Computed values

FeTiAsSe2 [#11] | r2SCAN+rVV10 | total spin moment: 0.00 μB per formula unit
Li3CeBi2 [#164] | PBEsol (remark: other calculations of this phase find no net moment) | total spin moment: 0.98 μB per formula unit
Zr4BN [#74] | r2SCAN | total spin moment: 0.00 μB per formula unit
GaVS2Se2 [#187] | PBE+D3(BJ) (remark: another spin order may be lower) | total spin moment: 1.33 μB per formula unit